Q: What does r2SCAN give for Y₈C₃OSe₃ (R3̄m)?
A: The imaginary part of the interband dielectric function at 0.5 eV is 28, the imaginary part of the interband dielectric function at 0.75 eV is 14, the imaginary part of the interband dielectric function at 1 eV is 4.7, the imaginary part of the interband dielectric function at 1.25 eV is 4.4, the imaginary part of the interband dielectric function at 1.5 eV is 2.9 and the imaginary part of the interband dielectric function at 2 eV is 6.8.

Q: What does r2SCAN give for NiCaAs₂ (P4/nmm)?
A: The imaginary part of the interband dielectric function at 0.5 eV is 100, the imaginary part of the interband dielectric function at 0.75 eV is 46, the imaginary part of the interband dielectric function at 1 eV is 18, the imaginary part of the interband dielectric function at 1.25 eV is 8.8, the imaginary part of the interband dielectric function at 1.5 eV is 8.8 and the imaginary part of the interband dielectric function at 2 eV is 7.8.

Task: estimate the r2SCAN result for AuPd₇P₂ (I4/mmm).
Answer: imaginary part of the interband dielectric function at 3 eV 12 and imaginary part of the interband dielectric function at 5 eV 5.6

Q: What does r2SCAN give for In₂CuPt₉ (P4/mmm)?
A: The imaginary part of the interband dielectric function at 3 eV is 14 and the imaginary part of the interband dielectric function at 5 eV is 5.8.

Task: estimate the r2SCAN result for Ni4Pt5 (I4/mmm).
Answer: imaginary part of the interband dielectric function at 0.5 eV 91, imaginary part of the interband dielectric function at 0.75 eV 51, imaginary part of the interband dielectric function at 1 eV 44, imaginary part of the interband dielectric function at 1.25 eV 39, imaginary part of the interband dielectric function at 1.5 eV 36 and imaginary part of the interband dielectric function at 2 eV 25

Task: estimate the r2SCAN result for CaY2Ga2 (P4/mbm).
Answer: imaginary part of the interband dielectric function at 3 eV 6.5 and imaginary part of the interband dielectric function at 5 eV 7.2

Task: estimate the r2SCAN result for Au₃Pd₄Hf₂ (C2/m).
Answer: imaginary part of the interband dielectric function at 3 eV 17 and imaginary part of the interband dielectric function at 5 eV 10

Q: What does r2SCAN give for Au₂Y₅Si₂ (Cmce)?
A: The imaginary part of the interband dielectric function at 0.5 eV is 67, the imaginary part of the interband dielectric function at 0.75 eV is 44, the imaginary part of the interband dielectric function at 1 eV is 30, the imaginary part of the interband dielectric function at 1.25 eV is 21, the imaginary part of the interband dielectric function at 1.5 eV is 16 and the imaginary part of the interband dielectric function at 2 eV is 14.

Q: What does r2SCAN+rVV10 give for ScTe₄ (P4/mcc)?
A: The imaginary part of the interband dielectric function at 3 eV is 12 and the imaginary part of the interband dielectric function at 5 eV is 4.8.

Task: estimate the r2SCAN result for Pt₂RuLa₄ (Pbam).
Answer: imaginary part of the interband dielectric function at 3 eV 12 and imaginary part of the interband dielectric function at 5 eV 7.5

Task: estimate the r2SCAN result for CuSc₈C₄ (I4/m).
Answer: imaginary part of the interband dielectric function at 0.5 eV 54, imaginary part of the interband dielectric function at 0.75 eV 36, imaginary part of the interband dielectric function at 1 eV 21, imaginary part of the interband dielectric function at 1.25 eV 12, imaginary part of the interband dielectric function at 1.5 eV 11 and imaginary part of the interband dielectric function at 2 eV 10

Q: What does r2SCAN give for Al₅RhLa (P4/mmm)?
A: The imaginary part of the interband dielectric function at 0.5 eV is 30, the imaginary part of the interband dielectric function at 0.75 eV is 26, the imaginary part of the interband dielectric function at 1 eV is 24, the imaginary part of the interband dielectric function at 1.25 eV is 25, the imaginary part of the interband dielectric function at 1.5 eV is 19 and the imaginary part of the interband dielectric function at 2 eV is 18.

Q: What does r2SCAN+rVV10 give for La₆Se₅S (C2/m)?
A: The imaginary part of the interband dielectric function at 3 eV is 1.9 and the imaginary part of the interband dielectric function at 5 eV is 7.0.

Task: estimate the r2SCAN result for ZnCu₂PtSc₄ (R3̄m).
Answer: imaginary part of the interband dielectric function at 3 eV 7.4 and imaginary part of the interband dielectric function at 5 eV 10

Task: estimate the r2SCAN result for ScAl3 (P63/mmc).
Answer: imaginary part of the interband dielectric function at 0.5 eV 32, imaginary part of the interband dielectric function at 0.75 eV 50, imaginary part of the interband dielectric function at 1 eV 33, imaginary part of the interband dielectric function at 1.25 eV 30, imaginary part of the interband dielectric function at 1.5 eV 30 and imaginary part of the interband dielectric function at 2 eV 28

Q: What does r2SCAN give for SnIn₃Ag₄Ba₂ (P4̄m2)?
A: The imaginary part of the interband dielectric function at 3 eV is 6.0 and the imaginary part of the interband dielectric function at 5 eV is 5.2.

Q: What does r2SCAN give for Fe₂Nb (Fd3̄m)?
A: The imaginary part of the interband dielectric function at 0.5 eV is 61, the imaginary part of the interband dielectric function at 0.75 eV is 49, the imaginary part of the interband dielectric function at 1 eV is 42, the imaginary part of the interband dielectric function at 1.25 eV is 40, the imaginary part of the interband dielectric function at 1.5 eV is 28 and the imaginary part of the interband dielectric function at 2 eV is 30.

Task: estimate the r2SCAN result for RhCoLaAs₂ (P4/nmm).
Answer: imaginary part of the interband dielectric function at 3 eV 14 and imaginary part of the interband dielectric function at 5 eV 9.9

Task: estimate the r2SCAN result for Al₂PdLa (Cmcm).
Answer: imaginary part of the interband dielectric function at 0.5 eV 41, imaginary part of the interband dielectric function at 0.75 eV 30, imaginary part of the interband dielectric function at 1 eV 35, imaginary part of the interband dielectric function at 1.25 eV 31, imaginary part of the interband dielectric function at 1.5 eV 24 and imaginary part of the interband dielectric function at 2 eV 21

Task: estimate the r2SCAN result for Ni₃Ge (Fm3̄m).
Answer: imaginary part of the interband dielectric function at 0.5 eV 35, imaginary part of the interband dielectric function at 0.75 eV 25, imaginary part of the interband dielectric function at 1 eV 21, imaginary part of the interband dielectric function at 1.25 eV 17, imaginary part of the interband dielectric function at 1.5 eV 14 and imaginary part of the interband dielectric function at 2 eV 12

Q: What does r2SCAN+rVV10 give for Ba₂GeSb₂ (C2/m)?
A: The imaginary part of the interband dielectric function at 3 eV is 13 and the imaginary part of the interband dielectric function at 5 eV is 7.6.

Q: What does r2SCAN give for SrPdAgGa2 (P4/nmm)?
A: The imaginary part of the interband dielectric function at 3 eV is 4.8 and the imaginary part of the interband dielectric function at 5 eV is 6.4.

Task: estimate the r2SCAN result for Sn₈In₃Ba₃ (Immm).
Answer: imaginary part of the interband dielectric function at 3 eV 15 and imaginary part of the interband dielectric function at 5 eV 4.2

Q: What does r2SCAN give for Y3Ge2Se (Immm)?
A: The imaginary part of the interband dielectric function at 3 eV is 7.6 and the imaginary part of the interband dielectric function at 5 eV is 7.5.